optB86b-vdW run on CsAgCl2 [Cmcm] finished: unit cell volume (Z = 4) = 466.6 Å³
PBE+D3(BJ) run on SeTeW [P3m1] finished: unit cell volume = 263.7 Å³, number of atoms in the cell = 12
DFT (PBEsol) run on CClLaN2 [P21/m] finished: unit cell volume (10 atoms) = 155.1 Å³, volume per atom = 15.51 Å³
PET-MAD-S 1.6 (machine-learned potential) run on NaHF2 [R-3m] finished: unit cell volume (hexagonal axes, Z = 3) = 140.0 Å³, volume per atom = 11.66 Å³
HISS run on In2LaSc2YZn2 [P-4m2] finished: unit cell volume = 193.0 Å³, number of formula units Z = 1
DFT (r2SCAN) run on Be2Zr [P6/mmm] finished: unit cell volume = 40.95 Å³, number of atoms in the cell = 3, volume per atom = 13.65 Å³
MACE-MPA-0 (machine-learned potential) run on B4CoFe2Ni [Pm] finished: unit cell volume (8 atoms) = 62.43 Å³, volume per atom = 7.804 Å³
BLYP run on wurtzite aluminium antimonide [P63mc] finished: unit cell volume (Z = 2) = 127.0 Å³, volume per atom = 31.74 Å³
r2SCAN+SOC run on CuInSb [I4mm] finished: unit cell volume (6 atoms) = 130.0 Å³
SOGGA11 run on Be2MgZn5S8 [Amm2] finished: unit cell volume = 604.5 Å³, number of formula units Z = 2
Stillinger-Weber (force field) run on Cd4SeTe3 [Pmm2] finished: unit cell volume = 258.5 Å³, number of formula units Z = 1
PET-OMAD-S (machine-learned potential) run on WGeSi [Cm] finished: unit cell volume = 339.4 Å³, number of formula units Z = 8
DFT (PBEsol) run on cubic perovskite Cl3CsYb [Pm-3m] (remark: doubtful) finished: unit cell volume (5 atoms) = 148.2 Å³, volume per atom = 29.64 Å³
DFT (LDA) run on GeS (germanium(II) sulfide) [R3m] finished: unit cell volume (hexagonal axes) = 113.6 Å³, number of formula units Z = 3
DFT (PBEsol) run on HfLa2Sn2 [Immm] finished: unit cell volume (Z = 2) = 289.7 Å³, volume per atom = 28.97 Å³
AM05 run on BaCa2O3 [Immm] finished: unit cell volume = 195.5 Å³, number of atoms in the cell = 12, volume per atom = 16.29 Å³
PET-OMat-S (machine-learned potential) run on Cu2HfSc [P4/mmm] finished: unit cell volume (Z = 1) = 68.53 Å³
PBE+U run on CdTiO3 [R3c] finished: unit cell volume (hexagonal axes, Z = 6) = 350.2 Å³
DFT (r2SCAN) run on N3O2Ti8 [C2/m] finished: unit cell volume = 297.7 Å³, number of atoms in the cell = 26
DFT (r2SCAN) run on HfMoSiC3 [P3m1] finished: unit cell volume = 156.0 Å³, number of formula units Z = 2, volume per atom = 13.00 Å³
rev-vdW-DF2 run on As2Se2SnTe2 [R3m] finished: unit cell volume (hexagonal axes, Z = 3) = 558.2 Å³
SCAN run on Rb3Se4Ta [I-43m] finished: unit cell volume = 571.8 Å³, number of atoms in the cell = 16, volume per atom = 35.73 Å³
DFT (PBE) run on In2PSb [P3m1] finished: unit cell volume (4 atoms) = 125.2 Å³, volume per atom = 31.29 Å³
DFT (PBEsol) run on Al2LaPt4 [I4/mmm] finished: unit cell volume = 239.6 Å³, number of formula units Z = 2